Simulation summary

Compound & Symmetry & Theory & Remark & Result \\
\hline
F7 Th1 Tl3 & Cmcm & r2SCAN & - & highest phonon frequency ω$_{max}$ 473 cm-1; arithmetic mean of the phonon frequencies 166 cm-1; Debye temp. (from avg. phonon frequency) 318 K; largest phonon DOS gap 39 cm-1; zero-point energy (ZPE) 30.8 meV atom⁻¹; specific heat at constant volume at 298 K 0.261 J g⁻¹ K⁻¹ \\
ScAl3N4 & Cm & r2SCAN & - & highest phonon frequency ω$_{max}$ 869 cm-1; highest zone-center longitudinal optical phonon frequency 869 cm-1; arithmetic mean of the phonon frequencies 484 cm-1; Debye temp. (from avg. phonon frequency) 929 K; largest phonon DOS gap 21 cm-1; zero-point energy (ZPE) 90.1 meV atom⁻¹ \\
As1 Sb1 Sn1 Zn1 & R3m & r²SCAN+rVV10 & may be too low, without LO-TO splitting & highest phonon frequency ω$_{max}$ 240 cm-1 \\
Ca2B2O5 & P21/c & r2SCAN & - & highest phonon frequency ω$_{max}$ 1479 cm-1; highest zone-center longitudinal optical phonon frequency 1479 cm-1; arithmetic mean of the phonon frequencies 524 cm-1; Debye temp. (from avg. phonon frequency) 1005 K; largest phonon DOS gap 176 cm-1; zero-point energy (ZPE) 97.4 meV atom⁻¹ \\